{"compound": "P6̄m2 tantalum nitride (101̄1) on top of I4̄2d zinc silicon arsenide (110), coincidence cell 2", "method": "r²SCAN+rVV10", "remark": "this method failed a lab check: work of separation", "work per unit area to separate the interface into two free surfaces [J m⁻²]": 2.97}
{"compound": "Rb₂Ni₃NpS₆", "space_group": "Fmmm, No. 69", "method": "r²SCAN", "hull distance [meV/atom]": 6, "E_coh [eV/atom]": 4.26, "theoretical density [g/cm3]": 4.55, "formation energy per atom including spin-orbit coupling [eV/atom]": -1.128}
{"compound": "AgCuVO₄", "space_group": "Pnma, No. 62", "system": "for T = 300 K", "method": "r²SCAN", "lattice contribution to the thermal conductivity [W/m·K]": 1.7, "lattice thermal conductivity without isotope scattering [W/m·K]": 1.7, "phonon thermal conductivity κph in grains of size 100 nm [W/m·K]": 1.5, "lattice thermal diffusivity [mm²/s]": 0.61, "constant-volume heat capacity [MJ/(m³ K)]": 2.73, "heat-capacity-weighted relative anharmonic linewidth (% of phonon frequency)": 4.0}
{"compound": "Mg₂PtZn", "space_group": "I4̄m2, No. 119", "method": "r²SCAN", "total DOS at the Fermi energy calculated with SOC [per eV per atom]": 0.24, "cohesive energy with SOC [eV/atom]": 3.04}
{"compound": "TiNb2V2N5", "space_group": "P3m1", "method": "PET-OMAD-S (machine-learned potential)", "atomic volume [Å^3/atom]": 10}
{"compound": "La₂OS₂", "space_group": "P2₁/c, No. 14", "system": "free holes", "method": "HSE06+SOC", "Seebeck coefficient S at T = 600 K and doping concentration 1e+18 cm⁻³ [μV K⁻¹]": 655, "Seebeck coefficient S at T = 600 K and doping concentration 1e+19 cm⁻³ [μV K⁻¹]": 457, "Seebeck coefficient S at T = 600 K and doping concentration 1e+20 cm⁻³ [μV K⁻¹]": 260, "Seebeck coefficient S at T = 600 K and doping concentration 1e+21 cm⁻³ [μV K⁻¹]": 82}
{"compound": "YAlC", "space_group": "Cmcm, No. 63", "method": "r²SCAN+rVV10", "theoretical density [g/cm3]": 4.35, "energy relative to competing phases [meV/atom]": 5, "E_coh [eV/atom]": 5.80, "total density of states (TDOS) at EF [per eV per atom]": 0.12}
{"compound": "NbAuAl₂", "space_group": "P4/mmm, No. 123", "system": "+1% equibiaxial strain in (100)", "method": "HSE06", "atomic volume [Å^3/atom]": 16}
{"compound": "HfIn", "space_group": "P4/mmm, No. 123", "method": "r²SCAN+rVV10", "formation energy from the elements [eV/atom]": -0.3}
{"compound": "Bi₂(SO₄)(TeO₃)₂", "space_group": "C2/c, No. 15", "method": "r²SCAN", "formation energy from the elements [eV/atom]": -1.3}
{"compound": "FrEuMo2O8", "space_group": "P-3m1", "method": "r²SCAN+U", "Fr-site Vzz [×10²¹ V/m²]": -8.49, "asymmetry parameter of the electric field gradient at Fr": 0.15, "Mo-site Vzz [×10²¹ V/m²]": 1.08, "asymmetry parameter of the electric field gradient at Mo": 0.15, "size of the Mo NMR quadrupolar coupling CQ [MHz]": 0.576, "highest zero-field quadrupole resonance frequency of the Mo nuclei [MHz]": 0.172}
{"compound": "CsAs4O6Br", "space_group": "P6/mmm", "method": "r²SCAN+rVV10", "atomic volume [Å^3/atom]": 19}
{"compound": "BaAgNiF₆", "space_group": "C2, No. 5", "method": "r²SCAN+U and HSE06", "ε∞": 2.41, "ionic part of the relative permittivity": 6.63, "refraction index": 1.55, "refractive index anisotropy (Δn)": 0.151, "below-bandgap Fresnel reflectance": 0.047, "electronic dipole polarizability [Å³ per formula unit]": 11.4}
{"compound": "Sr₅P₄", "space_group": "Cmce, No. 64", "method": "r²SCAN+rVV10", "me* [m_0]": 1.20}
{"compound": "RuPd₅", "space_group": "C2/m, No. 12", "system": "+1.6% strain applied along the [100] axis", "method": "PBEsol", "atomic volume [Å^3/atom]": 14}
{"compound": "KLiMg₃O₄", "space_group": "Cm, No. 8", "method": "SevenNet-0+D3(BJ) (machine-learned potential)", "atomic volume [Å^3/atom]": 12}
{"compound": "AgGeTaO₅", "space_group": "C2/c, No. 15", "method": "MACE-MPA-0 (machine-learned potential)", "formation energy from the elements [eV/atom]": -2.0}
{"compound": "Sc4GaTe3", "space_group": "P2/c", "method": "r²SCAN+rVV10", "computed E_gap [eV]": 0.0}
{"compound": "GeGaF5", "space_group": "C2/c", "system": "on the lattice of SnGaF5", "method": "HSE06+BSE", "ground-state direct-exciton binding energy [eV]": 1.043, "reflectance R at λ = 589 nm [%]": 7.713, "index of refraction at 589 nm": 1.769}
{"compound": "(0 1 1) BaSrMgAs₂ surface", "space_group": "Cmc2₁, No. 36", "method": "r²SCAN+rVV10", "surface energy [J m⁻²]": 0.8}
{"compound": "Mg₃PtIn", "space_group": "Pmmn, No. 59", "method": "r²SCAN", "In-site Vzz [×10²¹ V/m²]": 12.7, "asymmetry parameter of the electric field gradient at In": 0.50, "size of the In NMR quadrupolar coupling CQ [MHz]": 237, "highest zero-field quadrupole resonance frequency of the In nuclei [MHz]": 38.7}
{"compound": "RbTaO₃", "space_group": "Fd3̄m, No. 227", "method": "r²SCAN", "net spin moment [Bohr magnetons per atom]": 0.0}
{"compound": "CrCoIr₂", "space_group": "Pmmn, No. 59", "method": "r²SCAN", "bulk modulus B [GPa]": 236}
{"compound": "La₄Sb₂PSe", "space_group": "P2/m, No. 10", "method": "r²SCAN+rVV10", "total DOS at the Fermi energy calculated with SOC [per eV per atom]": 0.29}
{"compound": "ScCu2Zn", "space_group": "P63/mmc", "method": "r²SCAN", "bulk modulus B [GPa]": 110}
{"compound": "C₂H₃KN₈O₂", "space_group": "P1̄, No. 2", "system": "n-type carriers", "method": "HSE06+SOC", "Seebeck coefficient S at T = 300 K and doping concentration 1e+18 cm⁻³ [μV K⁻¹]": -640, "Seebeck coefficient S at T = 300 K and doping concentration 1e+19 cm⁻³ [μV K⁻¹]": -441, "Seebeck coefficient S at T = 300 K and doping concentration 1e+20 cm⁻³ [μV K⁻¹]": -246}
{"compound": "(1 0 0) Co₇Ni surface", "space_group": "Fm3̄m, No. 225", "system": "terminated by 4 Co over Co₃Ni and, on the other side, terminated by Co₃Ni over 4 Co", "method": "r²SCAN", "mean specific surface energy [J m⁻²]": 2.49, "azimuthally averaged mean surface stress (tensile > 0) [N/m]": 1.9}
{"compound": "Hg₂SnSe₄", "space_group": "I4̄, No. 82", "system": "n-type carriers", "method": "HSE06+SOC", "Seebeck coefficient S at T = 900 K and doping concentration 1e+18 cm⁻³ [μV K⁻¹]": -357, "Seebeck coefficient S at T = 900 K and doping concentration 1e+19 cm⁻³ [μV K⁻¹]": -178, "Seebeck coefficient S at T = 900 K and doping concentration 1e+20 cm⁻³ [μV K⁻¹]": -65}
{"compound": "Ca₄SnS₅", "space_group": "I4/mmm, No. 139", "method": "HSE06", "formation energy from the elements [eV/atom]": -1.9}
{"compound": "LiBaSb", "space_group": "P6₃/mmc, No. 194", "system": "n-type carriers", "method": "r²SCAN+SOC", "remark": "The undoped crystal's own electrons and holes change the coefficient by 10 μV/K or more up to 10¹⁸ per cm³ at 900 K, and the second set's often at heavier doping and lower temperature too. Those values hang on the gap, and on giving electrons and holes the same relaxation time. r2SCAN usually makes a gap too narrow. HSE06 gives these bands a gap of 1.04 eV", "peak relaxation-time-normalized power factor at 300 K [×10¹⁰ W/(m K² s)]": 12, "peak relaxation-time-normalized power factor at 600 K [×10¹⁰ W/(m K² s)]": 37, "peak relaxation-time-normalized power factor at 900 K [×10¹⁰ W/(m K² s)]": 63}
{"compound": "Sr3Pt7Ga2", "space_group": "R-3m", "method": "r²SCAN", "computed E_gap [eV]": 0.0}
{"compound": "Zr₂TiNi₄Sb₄", "space_group": "I4̄2m, No. 121", "method": "r²SCAN", "remark": "signs depend on the cell's orientation", "second-harmonic generation coefficient d14 [pm/V]": -109}